First-principles data

Bi₁₂GeO₂₀(110) with an YSi(010) overlayer; r2SCAN+rVV10 (remark: this method failed a lab check: work of separation); work of separation: 2.21 J m⁻²
Na3Li3Ti2F12 (space group P-1); r2SCAN+U; net spin moment: 0.10 Bohr magnetons per atom
lanthanum copper telluride LaCuTe₂ (space group #156); hybrid DFT (HSE06); a-axis lattice thermal conductivity at 300 K (BTE, HSE06): 2.41 W m⁻¹ K⁻¹; phononic thermal conductivity κ_ph parallel to the crystallographic b axis at 300 K from the BTE at the HSE06 level: 2.41 W m⁻¹ K⁻¹; lattice thermal conductivity along the c axis at 300 K (BTE, HSE06): 1.99 W m⁻¹ K⁻¹; MFP below which phonons contribute 50% of κ_lat at 300 K (HSE06, BTE): 34.8 nm; isotopically pure mean κ_L at 300 K (HSE06, BTE): 2.28 W m⁻¹ K⁻¹; fraction of the scattering of heat-carrying phonons arising from four-phonon (4ph) processes in an HSE06 Boltzmann transport calculation at 300 K: 10.0 %
Ge1 Rb1 Se3 Y1 (space group #11); r2SCAN+rVV10; V_zz at the Rb nucleus: -3.22 ×10²¹ V/m²; quadrupole asymmetry parameter for rubidium: 0.35; magnitude of e²qQ/h at the Rb site: 10.4 MHz; Rb NQR frequency ν_NQR (highest line): 5.30 MHz; V_zz at the Y nucleus: 0.69 ×10²¹ V/m²; quadrupole asymmetry parameter for yttrium: 0.84
C₁₂H₁₁ClN₄O₂Pd (space group #12); r2SCAN+rVV10 shifted to the HSE06 gap; principal index of refraction at λ = 589 nm with vibration direction 27° from c: 1.84; real part of the refractive index for E ∥ b at 589 nm: 2.26; n (λ = 589 nm, E at 50° to a): 2.37
intermetallic PrPdIn₂ (space group #107); DFT (r2SCAN); formation energy from the elements: -0.75 eV per atom
lithium indium vanadium chloride LiInVCl₆ (space group #163); r2SCAN+U shifted to the HSE06 gap; real part of the refractive index at 589 nm with the electric field perpendicular to c: 1.92; refractive index for 589 nm light polarised parallel to the c-axis: 1.84
Co1 F6 Li6 O1 (space group #12); hybrid DFT (HSE06); calculated E_g: 3.93 eV
niobium cobalt aluminum silicide Nb₃CoAl₃Si₂ (space group #189); DFT (r2SCAN); interband ε_2 at 0.5 eV: 38; interband ε_2 at 0.75 eV: 39; interband ε_2 at 1 eV: 38; interband ε_2 at 1.25 eV: 39; interband ε_2 at 1.5 eV: 36; interband ε_2 at 2 eV: 29
Al2 C1 N1 (space group #26), no spin; DFT (r2SCAN); crystallographic density D_x: 2.93 g cm⁻³; E_coh: 5.39 eV per atom; electronic DOS g(E_F): 0.505 per eV per atom
MnFeGa2 (space group Pmmm), double counting: fixed, bands: pbesol, kelvin: 600; PBEsol+DMFT at 600 K with a fixed double counting; percentage of magnetic-ion-derived states at the poorer edge of the DMFT gap E_g, reported as 0 if E_g is zero or set by a wide band: 0.00 %; DMFT average long-lived local moment per Mn atom: 2.97 Bohr magnetons
FeSCl7 (space group P21/c); r2SCAN+U+rVV10; avg. Bader vol. (Fe): 11.2 Å³; avg. Bader vol. (S): 13.8 Å³; avg. Bader vol. (Cl): 31.1 Å³
hafnium molybdenum nitride HfMoN₂ (space group #62); DFT (r2SCAN); occupation n_5d per Hf atom: 2.2; hafnium 5d band centre (filled states only, Fermi level at zero): -5.22 eV; occupation n_4d per Mo atom: 4.6; molybdenum 4d band centre (filled states only, Fermi level at zero): -4.12 eV; occupation n_2p per N atom: 4.1; nitrogen 2p band centre (filled states only, Fermi level at zero): -5.77 eV
ordered Sn₃.₅Si₂.₅C (space group #160); DFT (r2SCAN); formation energy from the elements: 0.47 eV per atom
calcium aluminum arsenide Ca₃Al₂As₄ (space group #15), electrons; HSE06 with spin–orbit coupling; highest power factor normalised by the relaxation time at 300 K with a Seebeck coefficient of magnitude no less than 100 microvolts per K: 6.6 ×10¹⁰ W/(m K² s)
amorphous Ti₀.₃₉Al₀.₃₇Hf₀.₂₄Ox; r2SCAN+rVV10 (remark: a learned potential made the glass); electronic dielectric constant: 4.22; ε(0): 17.6
Be1 F4 H4 Mg3 (space group #5); DFT (r2SCAN); m_e*: 0.95 m₀
MoIr3 (space group P63/mmc); DFT (PBEsol); formation energy from the elements: -0.35 eV per atom
potassium indium vanadium fluoride K₂InVF₆ (space group #2); r2SCAN+U; electron effective mass at 15° from the c axis: 11 m₀; effective electron mass at 15° to the [1−10] direction: 15 m₀
NaCl-type holmium bismuthide, holes; r2SCAN with spin–orbit coupling (remark: The undoped crystal's own electrons and holes change the coefficient by 10 μV/K or more up to 10²¹ per cm³ at 300 K, up to 10²¹ at 600 K and up to 10²¹ at 900 K, and the second set's often at heavier doping and lower temperature too. Those values, of which some even have their sign reversed, hang on the overlap, and on giving electrons and holes the same relaxation time. r2SCAN can close a real gap. In the DFT code and without spin-orbit coupling, HSE06 gives these bands no gap); thermopower S with 1e+18 carriers/cm³ at 300 K: -6 μV/K; thermopower S with 1e+19 carriers/cm³ at 300 K: -6 μV/K; thermopower S with 1e+20 carriers/cm³ at 300 K: -6 μV/K; thermopower S with 1e+21 carriers/cm³ at 300 K: -1 μV/K
calcium lanthanum phosphide Ca₃LaP₃ (space group #198); DFT (r2SCAN); elastic tensor component C11: 114 GPa; elastic tensor component C12: 24.7 GPa; elastic tensor component C44: 26.9 GPa
F2 La2 S1 Se1 (space group #11), 2 + 2 superlattice; HLE17; harmonic mean of the directional hole effective masses: 1.572 m₀
hexagonal cadmium selenide, Cdᵢ defect, in the growth that favours it most; r2SCAN+rVV10 with HSE06 band edges (remark: further charges may be stable); formation energy E_f of the defect with charge +2 for a Fermi level at the top of the valence band: -1.01 eV; formation energy E_f of the defect with charge +1 for a Fermi level at the top of the valence band: 0.32 eV; formation energy E_f of the defect with charge 0 for a Fermi level at the top of the valence band: 1.88 eV
As3 Ga5 Se3 (space group #25); DD-r2SCANH with spin-orbit coupling; offset of the lowest direct gap above the band gap computed with DD-r²SCANH: 0.00 eV